Computed values

Calculations on spinel cobalt manganite (CoMn2O4) with r2SCAN+U yield an isochoric heat capacity (50 K) of 13.3 J/(mol K), an isochoric heat capacity (100 K) of 48.3 J/(mol K), an isochoric heat capacity (200 K) of 103.6 J/(mol K), an isochoric heat capacity (298 K) of 133.0 J/(mol K), an isochoric heat capacity (600 K) of 162.4 J/(mol K) and an isochoric heat capacity (1000 K) of 170.1 J/(mol K).
With r2SCAN+U, we obtain for La1 Mo1 O4 in #63 an isochoric heat capacity (50 K) of 23.4 J/(mol K), an isochoric heat capacity (100 K) of 56.4 J/(mol K), an isochoric heat capacity (200 K) of 96.6 J/(mol K), an isochoric heat capacity (298 K) of 117.0 J/(mol K), an isochoric heat capacity (600 K) of 139.2 J/(mol K) and an isochoric heat capacity (1000 K) of 145.8 J/(mol K).
Calculations on Ag1 F6 Pd1 Zn1 in #15 with r2SCAN yield an isochoric heat capacity (50 K) of 53.1 J/(mol K), an isochoric heat capacity (100 K) of 110.7 J/(mol K), an isochoric heat capacity (200 K) of 172.8 J/(mol K), an isochoric heat capacity (298 K) of 197.1 J/(mol K), an isochoric heat capacity (600 K) of 216.9 J/(mol K) and an isochoric heat capacity (1000 K) of 221.4 J/(mol K).
With r2SCAN+rVV10, we obtain for Br1 Dy1 S1 in #59 an isochoric heat capacity (50 K) of 28.5 J/(mol K), an isochoric heat capacity (100 K) of 50.7 J/(mol K), an isochoric heat capacity (200 K) of 66.3 J/(mol K), an isochoric heat capacity (298 K) of 70.8 J/(mol K), an isochoric heat capacity (600 K) of 73.8 J/(mol K) and an isochoric heat capacity (1000 K) of 74.4 J/(mol K).
Calculations on Al1 La1 Pt1 in #62 with r2SCAN yield an isochoric heat capacity (50 K) of 31.5 J/(mol K), an isochoric heat capacity (100 K) of 53.1 J/(mol K), an isochoric heat capacity (200 K) of 67.5 J/(mol K), an isochoric heat capacity (298 K) of 71.4 J/(mol K), an isochoric heat capacity (600 K) of 73.8 J/(mol K) and an isochoric heat capacity (1000 K) of 74.4 J/(mol K).
With r2SCAN, we obtain for gadolinium indate (GdInO3) in #62 an isochoric heat capacity (50 K) of 21.5 J/(mol K), an isochoric heat capacity (100 K) of 49.0 J/(mol K), an isochoric heat capacity (200 K) of 85.0 J/(mol K), an isochoric heat capacity (298 K) of 102.5 J/(mol K), an isochoric heat capacity (600 K) of 118.0 J/(mol K) and an isochoric heat capacity (1000 K) of 122.5 J/(mol K).
Calculations on dicesium uranium hexabromide (Cs2UBr6) in #225 with r2SCAN+U yield an isochoric heat capacity (50 K) of 153.9 J/(mol K), an isochoric heat capacity (100 K) of 196.2 J/(mol K), an isochoric heat capacity (200 K) of 216.0 J/(mol K), an isochoric heat capacity (298 K) of 220.5 J/(mol K), an isochoric heat capacity (600 K) of 223.2 J/(mol K) and an isochoric heat capacity (1000 K) of 224.1 J/(mol K).
With r2SCAN+rVV10, we obtain for SrCa5Te6 in C2/m an isochoric heat capacity (50 K) of 131 J/(mol K), an isochoric heat capacity (100 K) of 230 J/(mol K), an isochoric heat capacity (200 K) of 278 J/(mol K), an isochoric heat capacity (298 K) of 289 J/(mol K), an isochoric heat capacity (600 K) of 296 J/(mol K) and an isochoric heat capacity (1000 K) of 299 J/(mol K).
Calculations on Mn1 O4 V1 in #74 with r2SCAN+U yield an isochoric heat capacity (50 K) of 10.2 J/(mol K), an isochoric heat capacity (100 K) of 37.8 J/(mol K), an isochoric heat capacity (200 K) of 82.2 J/(mol K), an isochoric heat capacity (298 K) of 108.0 J/(mol K), an isochoric heat capacity (600 K) of 135.6 J/(mol K) and an isochoric heat capacity (1000 K) of 144.6 J/(mol K).
Calculations on Ca2 O6 Sr1 W1 in #146 with r2SCAN yield an isochoric heat capacity (50 K) of 33 J/(mol K), an isochoric heat capacity (100 K) of 87 J/(mol K), an isochoric heat capacity (200 K) of 160 J/(mol K), an isochoric heat capacity (298 K) of 197 J/(mol K), an isochoric heat capacity (600 K) of 234 J/(mol K) and an isochoric heat capacity (1000 K) of 243 J/(mol K).
With r2SCAN, we obtain for NaLiSi2O5·2H2O in #15 an isochoric heat capacity (50 K) of 30 J/(mol K), an isochoric heat capacity (100 K) of 86 J/(mol K), an isochoric heat capacity (200 K) of 166 J/(mol K), an isochoric heat capacity (298 K) of 218 J/(mol K), an isochoric heat capacity (600 K) of 290 J/(mol K) and an isochoric heat capacity (1000 K) of 324 J/(mol K).
With r2SCAN, we obtain for As2 In1 La1 O8 in #82 an isochoric heat capacity (50 K) of 40 J/(mol K), an isochoric heat capacity (100 K) of 98 J/(mol K), an isochoric heat capacity (200 K) of 178 J/(mol K), an isochoric heat capacity (298 K) of 222 J/(mol K), an isochoric heat capacity (600 K) of 274 J/(mol K) and an isochoric heat capacity (1000 K) of 289 J/(mol K).
With r2SCAN+rVV10, we obtain for Cs2PdCl4 in P4/mmm an isochoric heat capacity (50 K) of 81.9 J/(mol K), an isochoric heat capacity (100 K) of 126.7 J/(mol K), an isochoric heat capacity (200 K) of 157.5 J/(mol K), an isochoric heat capacity (298 K) of 165.9 J/(mol K), an isochoric heat capacity (600 K) of 172.2 J/(mol K) and an isochoric heat capacity (1000 K) of 173.6 J/(mol K).
Calculations on N3 W1 Y1 in #40 with r2SCAN yield an isochoric heat capacity (50 K) of 17.5 J/(mol K), an isochoric heat capacity (100 K) of 42.0 J/(mol K), an isochoric heat capacity (200 K) of 73.5 J/(mol K), an isochoric heat capacity (298 K) of 91.5 J/(mol K), an isochoric heat capacity (600 K) of 113.5 J/(mol K) and an isochoric heat capacity (1000 K) of 120.0 J/(mol K).
With r2SCAN+rVV10, we obtain for Cr1 Se4 Te1 in #10 an isochoric heat capacity (50 K) of 49.8 J/(mol K), an isochoric heat capacity (100 K) of 102.6 J/(mol K), an isochoric heat capacity (200 K) of 134.4 J/(mol K), an isochoric heat capacity (298 K) of 142.8 J/(mol K), an isochoric heat capacity (600 K) of 147.6 J/(mol K) and an isochoric heat capacity (1000 K) of 148.8 J/(mol K).
With r2SCAN, we obtain for Ga1 Nd3 Ni1 S7 in #173 an isochoric heat capacity (50 K) of 76 J/(mol K), an isochoric heat capacity (100 K) of 168 J/(mol K), an isochoric heat capacity (200 K) of 250 J/(mol K), an isochoric heat capacity (298 K) of 275 J/(mol K), an isochoric heat capacity (600 K) of 293 J/(mol K) and an isochoric heat capacity (1000 K) of 296 J/(mol K).
With r2SCAN, we obtain for CuZn(SO4)2 in P21/c an isochoric heat capacity (50 K) of 35 J/(mol K), an isochoric heat capacity (100 K) of 89 J/(mol K), an isochoric heat capacity (200 K) of 155 J/(mol K), an isochoric heat capacity (298 K) of 196 J/(mol K), an isochoric heat capacity (600 K) of 257 J/(mol K) and an isochoric heat capacity (1000 K) of 282 J/(mol K).
Experiment gives Y2O3 (bixbyite, Ia-3) a heat capacity of 102 J/(mol K) (300 K). Calculations on Gd2S3-type Y2O3 in Pnma with r2SCAN yield an isochoric heat capacity (50 K) of 13.5 J/(mol K), an isochoric heat capacity (100 K) of 42.0 J/(mol K), an isochoric heat capacity (200 K) of 83.0 J/(mol K), an isochoric heat capacity (298 K) of 101.5 J/(mol K), an isochoric heat capacity (600 K) of 118.0 J/(mol K) and an isochoric heat capacity (1000 K) of 122.0 J/(mol K).
With r2SCAN, we obtain for As2 Ca2 Mn1 in #72 an isochoric heat capacity (50 K) of 36.5 J/(mol K), an isochoric heat capacity (100 K) of 82.0 J/(mol K), an isochoric heat capacity (200 K) of 111.0 J/(mol K), an isochoric heat capacity (298 K) of 118.0 J/(mol K), an isochoric heat capacity (600 K) of 123.0 J/(mol K) and an isochoric heat capacity (1000 K) of 124.0 J/(mol K).
With r2SCAN, we obtain for In1 La1 O6 Te1 in #163 an isochoric heat capacity (50 K) of 32.4 J/(mol K), an isochoric heat capacity (100 K) of 74.7 J/(mol K), an isochoric heat capacity (200 K) of 136.8 J/(mol K), an isochoric heat capacity (298 K) of 171.9 J/(mol K), an isochoric heat capacity (600 K) of 207.9 J/(mol K) and an isochoric heat capacity (1000 K) of 218.7 J/(mol K).
With r2SCAN+rVV10, we obtain for HgCdTe2 in Cm an isochoric heat capacity (50 K) of 57.6 J/(mol K), an isochoric heat capacity (100 K) of 83.6 J/(mol K), an isochoric heat capacity (200 K) of 95.2 J/(mol K), an isochoric heat capacity (298 K) of 97.6 J/(mol K), an isochoric heat capacity (600 K) of 99.2 J/(mol K) and an isochoric heat capacity (1000 K) of 99.6 J/(mol K).
With r2SCAN+rVV10, we obtain for Lu2MnSe4 spinel an isochoric heat capacity (50 K) of 67.2 J/(mol K), an isochoric heat capacity (100 K) of 127.4 J/(mol K), an isochoric heat capacity (200 K) of 160.3 J/(mol K), an isochoric heat capacity (298 K) of 168.0 J/(mol K), an isochoric heat capacity (600 K) of 172.9 J/(mol K) and an isochoric heat capacity (1000 K) of 174.3 J/(mol K).
With r2SCAN, we obtain for Co7 W1 in #187 an isochoric heat capacity (50 K) of 34.4 J/(mol K), an isochoric heat capacity (100 K) of 108.8 J/(mol K), an isochoric heat capacity (200 K) of 168.0 J/(mol K), an isochoric heat capacity (298 K) of 184.8 J/(mol K), an isochoric heat capacity (600 K) of 196.0 J/(mol K) and an isochoric heat capacity (1000 K) of 198.4 J/(mol K).
With r2SCAN, we obtain for Al3 As4 Ga1 in #215 an isochoric heat capacity (50 K) of 42.4 J/(mol K), an isochoric heat capacity (100 K) of 97.6 J/(mol K), an isochoric heat capacity (200 K) of 156.8 J/(mol K), an isochoric heat capacity (298 K) of 177.6 J/(mol K), an isochoric heat capacity (600 K) of 193.6 J/(mol K) and an isochoric heat capacity (1000 K) of 197.6 J/(mol K).
Calculations on As1 Cu1 O4 Pb1 in #2 with r2SCAN yield an isochoric heat capacity (50 K) of 42.0 J/(mol K), an isochoric heat capacity (100 K) of 75.6 J/(mol K), an isochoric heat capacity (200 K) of 113.4 J/(mol K), an isochoric heat capacity (298 K) of 135.1 J/(mol K), an isochoric heat capacity (600 K) of 161.0 J/(mol K) and an isochoric heat capacity (1000 K) of 169.4 J/(mol K).
With r2SCAN+U, we obtain for gadolinium orthochromite (GdCrO3) in #62 an isochoric heat capacity (50 K) of 13.0 J/(mol K), an isochoric heat capacity (100 K) of 36.0 J/(mol K), an isochoric heat capacity (200 K) of 75.0 J/(mol K), an isochoric heat capacity (298 K) of 96.0 J/(mol K), an isochoric heat capacity (600 K) of 116.0 J/(mol K) and an isochoric heat capacity (1000 K) of 121.5 J/(mol K).
Calculations on CoB2O4 in C2/c with r2SCAN+U yield an isochoric heat capacity (50 K) of 6.3 J/(mol K), an isochoric heat capacity (100 K) of 25.2 J/(mol K), an isochoric heat capacity (200 K) of 63.7 J/(mol K), an isochoric heat capacity (298 K) of 95.2 J/(mol K), an isochoric heat capacity (600 K) of 143.5 J/(mol K) and an isochoric heat capacity (1000 K) of 161.7 J/(mol K).
Calculations on K2Zn3(SeO3)4 in C2/c with r2SCAN yield an isochoric heat capacity (50 K) of 118 J/(mol K), an isochoric heat capacity (100 K) of 227 J/(mol K), an isochoric heat capacity (200 K) of 346 J/(mol K), an isochoric heat capacity (298 K) of 412 J/(mol K), an isochoric heat capacity (600 K) of 487 J/(mol K) and an isochoric heat capacity (1000 K) of 508 J/(mol K).
In experiments on SiO2 (P41212), the heat capacity is 45 J/(mol K) (low cristobalite, 298 K). Calculations on alpha-cristobalite silicon(IV) oxide (SiO2) in #92 with r2SCAN yield an isochoric heat capacity (50 K) of 6.6 J/(mol K), an isochoric heat capacity (100 K) of 15.9 J/(mol K), an isochoric heat capacity (200 K) of 32.7 J/(mol K), an isochoric heat capacity (298 K) of 44.1 J/(mol K), an isochoric heat capacity (600 K) of 62.1 J/(mol K) and an isochoric heat capacity (1000 K) of 69.6 J/(mol K).
Calculations on Bi1 Cr1 O6 Ti1 in #102 with r2SCAN+U yield an isochoric heat capacity (50 K) of 18.9 J/(mol K), an isochoric heat capacity (100 K) of 59.4 J/(mol K), an isochoric heat capacity (200 K) of 130.5 J/(mol K), an isochoric heat capacity (298 K) of 169.2 J/(mol K), an isochoric heat capacity (600 K) of 207.9 J/(mol K) and an isochoric heat capacity (1000 K) of 217.8 J/(mol K).
Calculations on Bi2 In1 O6 Sc1 in #146 with r2SCAN yield an isochoric heat capacity (50 K) of 45 J/(mol K), an isochoric heat capacity (100 K) of 99 J/(mol K), an isochoric heat capacity (200 K) of 172 J/(mol K), an isochoric heat capacity (298 K) of 206 J/(mol K), an isochoric heat capacity (600 K) of 237 J/(mol K) and an isochoric heat capacity (1000 K) of 245 J/(mol K).
With r2SCAN+rVV10, we obtain for Cd2SnGeAs4 in I-4 an isochoric heat capacity (50 K) of 73.6 J/(mol K), an isochoric heat capacity (100 K) of 133.6 J/(mol K), an isochoric heat capacity (200 K) of 177.6 J/(mol K), an isochoric heat capacity (298 K) of 188.8 J/(mol K), an isochoric heat capacity (600 K) of 196.8 J/(mol K) and an isochoric heat capacity (1000 K) of 198.4 J/(mol K).